Li8Mn3Si4O15 (Cm) was studied in r2SCAN+U, where its calculated min. direct gap equals 1.69 eV.
Fr2LiHoBr6 (Fm-3m) was studied in HSE06 hybrid DFT (remark: 4f levels left out), where its calculated min. direct gap equals 5.45 eV, its calculated Eg^SOC equals 5.28 eV and its calculated smallest direct gap including spin–orbit coupling (SOC) equals 5.28 eV.
Within HSE06 hybrid DFT, Ba2FeN2 (C2/m) is found to have a calculated min. direct gap of 1.16 eV.
Within HSE06 hybrid DFT, Na2NdPmTe4 (P2/m) (remark: 4f levels left out) is found to have a calculated min. direct gap of 1.71 eV, a calculated Eg^SOC of 1.42 eV and a calculated smallest direct gap including spin–orbit coupling (SOC) of 1.42 eV.